r²SCAN gives NiMn₂Se₄ [Fd3̄m] a 3d-projected local density of states at the Fermi level per eV per nickel atom of 1.16, a 3d-projected local density of states at the Fermi level per eV per manganese atom of 0.25 and a 4p-projected local density of states at the Fermi level per eV per selenium atom of 0.37. HSE gives Na₂ZnSn₄Ge [I4̄2d] a calculated energy gap of 0.8 eV. r²SCAN predicts that SrV₂TeO₈ [C2/m] has an energy above the hull (EAH) of 60 meV/atom, a cohesion energy of 5.34 eV/atom, a volumetric mass density of 3.94 g/cc and a formation energy with SOC of -2.322 eV/atom. r²SCAN+rVV10 predicts that C₁₃H₁₃Cl₄N₂OSb [P1̄] has a 3p orbital population per Cl atom (occupied states) of 5.5 and a centre of gravity of the occupied Cl 3p states with respect to the top of the valence band of -1.97 eV. r²SCAN+rVV10 gives a tin telluride (100) [Fm3̄m]/silicon (111) [Fd3̄m] stack, lattice match 2 a shortest interatomic distance across the interface of 2.54 angstrom. r²SCAN+rVV10 predicts that Au₂InSbSe₄ [P1] (for T = 300 K) has an upper cut-off frequency enclosing 50% of the integrated spectral thermal conductivity κ(ω) of 16 1/cm and an upper cut-off frequency enclosing 90% of the integrated spectral thermal conductivity κ(ω) of 62 1/cm. HSE gives Ni₃Pd₂CuSn₂ [Pm] (fixed Ni₃Au₂CuSn₂ cell) a near-Fermi-level density of states (DOS, window half-width ≈ 0.2 eV) of 0.424 states/eV per atom. r²SCAN + spin-orbit coupling gives holes in Sr2ScAlO5 [Ima2] a Seebeck coefficient (1e+18 cm⁻³ doping, 900 K) of 722 μV K⁻¹, a Seebeck coefficient (1e+19 cm⁻³ doping, 900 K) of 524 μV K⁻¹, a Seebeck coefficient (1e+20 cm⁻³ doping, 900 K) of 328 μV K⁻¹ and a Seebeck coefficient (1e+21 cm⁻³ doping, 900 K) of 151 μV K⁻¹. r²SCAN+U predicts that Fe4O5F3 [P1] has an n-type DOS effective mass of 1.3 mₑ, an effective density of states in the conduction band at 300 K of 3.6e+19 cm⁻³, an energy of the next same-spin conduction band above the lowest conduction band of 1.37 eV, a spin splitting between the conduction band edges of 0.17 eV, a mh of 5.2 mₑ and a hole DOS mass mdh of 7.0 mₑ. r²SCAN predicts that K2PbBr4 [C2/m] has a lowest optical phonon frequency at Γ (imaginary shown as negative) of 41.72 1/cm. r²SCAN predicts that Ca₅PdPt₂ [I4/mcm] has a 450 nm reflectance of 45 %, a 550 nm reflectance of 49 %, a 633 nm reflectance of 57 % and a 650 nm reflectance of 57 %. Experimentally, CePO4 (P21/c) has a density of 5.22 g/cm³ (monazite). r²SCAN+U predicts that monazite cerous phosphate has a volumetric mass density of 5.16 g/cc. r²SCAN predicts that germanium has a root-mean-square displacement of Ge along one axis at 0 K of 0.040 angstrom. Boltzmann equation in PET-MAD, on a structure that the potential relaxed and DFT didn't predicts that LiGeHAs₂O₈ [Pc] (temperature: 300) has a wave-like tunneling fraction of κL at 300 K from the Boltzmann transport equation with a machine learning potential of 27.00 %, a Γ_4ph/Γ_total of heat-carrying modes (300 K, BTE, ML potential) of 15.0 %, a thermal-conductivity-weighted median phonon mean free path at 300 K from the BTE with a machine-learning interatomic potential of 20.1 nm, an a-axis lattice thermal conductivity at 300 K (BTE, machine-learned potential) of 2.78 W/(m·K), a lattice thermal conductivity along the b axis at 300 K from the Boltzmann transport equation with a machine-learning potential of 2.55 W/(m·K) and a MLIP-based BTE lattice thermal conductivity along c at 300 K of 2.22 W/(m·K). r²SCAN gives CsCdAsO4 [R-3] an energy above the hull (EAH) of 0.0 meV/atom, a cohesion energy of 3.92 eV/atom and a volumetric mass density of 4.84 g/cc. HSE predicts that SnSiO₄ [Cmcm] has a calculated energy gap of 3.7 eV. Experiment gives ZrO2 (baddeleyite, P21/c) a density of 5.826 g/cm³. r²SCAN+U predicts that ZrO2 [Pbcn] (no spin) has a volumetric mass density of 5.48 g/cc. r²SCAN with HSE06 band edges gives N_S in Ga₅As₃S₃ [Pmm2] (2h site at (0.5, 0.34, 0.27)) (remark: further charges may be stable) an E(0/-) - E_VBM of 0.05 eV and an E_CBM - E(0/-) of 1.66 eV. r²SCAN+U gives CoSnF₆ [R3̄] a highest magnetic moment on any atom of 2.66 μB, a volume magnetization μ0M of 0.00 T and a ferromagnetic stabilization energy relative to the lowest competing magnetic order of -1 meV per magnetic atom. r²SCAN gives the (101) surface of Zr9Pt11 [I4/m] (ending in half a plane of Pt over Pt and Zr) a γ_surf of 1.7 J/m2. r²SCAN+rVV10 predicts that Cs₄Ta₂S₁₁ [Pca2₁] has a b-axis hole mass mh,b of 6.1 mₑ, a hole effective mass along c of 29 mₑ and an effective mass of holes in the a direction of 41 mₑ. HSE06 + spin-orbit coupling predicts that CB electrons in La₃AlS₆ [Cmc2₁] has a Seebeck coefficient (1e+18 cm⁻³ doping, 600 K) of -610 μV K⁻¹, a Seebeck coefficient (1e+19 cm⁻³ doping, 600 K) of -412 μV K⁻¹, a Seebeck coefficient (1e+20 cm⁻³ doping, 600 K) of -221 μV K⁻¹ and a Seebeck coefficient (1e+21 cm⁻³ doping, 600 K) of -67 μV K⁻¹. r²SCAN predicts that monoclinic Ni₄B₃ (remark: without LO-TO splitting) has a highest optical phonon frequency at Γ of 696 1/cm. r²SCAN gives MnPd₄H [C222] a volume of 13 A^3/atom. r²SCAN gives ordered inverse spinel magnesium indate [P4₁22] (for T = 600 K) a 3rd-order/2nd-order force ratio in percent for thermal displacements with classical statistics of 24, a four-phonon percentage of the total scattering rate of heat-carrying phonons of 6 and a Wigner coherence term as a percentage of total κL of 8. r²SCAN+rVV10 gives YPu₃Te₄ [Cmmm] a Drude plasma frequency of 2.56 eV, a root-mean-square Fermi velocity of 3.04 ×10⁵ m/s, an electrical resistivity times electron MFP of 26.3 ×10⁻¹⁶ Ω m², a plasma frequency along the direction where it is lowest of 2.29 eV, a ħω_p (max) of 2.74 eV and a ρλ product along the best axis of 23.0 ×10⁻¹⁶ Ω m². Measurements on Cr2O3 (R-3c) find an ordered moment of 2.8 μB (for Cr, 4.2 K). HSE gives Cr2O3 [R-3c] a highest magnetic moment on any atom of 2.42 μB, a volume magnetization μ0M of 0.00 T and a ferromagnetic stabilization energy relative to the lowest competing magnetic order of -58 meV per magnetic atom. SOGGA11 predicts that AgAlF₆ [R3̄] has a formation energy per atom of -2.0 eV/atom. r²SCAN+rVV10 gives Cs₂PuBr₄Cl₂ [C2/m] an effective mass of holes in the a direction of 2.2 mₑ and a b-axis hole mass mh,b of 6.5 mₑ. GGA-PBEsol predicts that AlBiS₂ [C2/c] has a near-Fermi-level density of states (DOS, window half-width ≈ 0.4 eV) of 0.109 states/eV per atom. HSE gives Al₅As₄Sb [I4̄] (+0.75% [001] uniaxial strain) a unit-cell parameter a of 9.103 angstrom, a c of 5.817 angstrom, a volumetric mass density of 3.833 g/cc, an average distance from each atom to its closest neighbor of 2.481 angstrom, a minimum first-shell coordination distance d_min of As of 2.462 angstrom and a largest As–ligand distance in the first coordination shell of 2.475 angstrom. r²SCAN predicts that SrRh₆Se₈ [R3̄] has an imaginary dielectric function ε2 (interband only) at 3 eV of 9.3 and an imaginary dielectric function ε2 (interband only) at 5 eV of 5.1.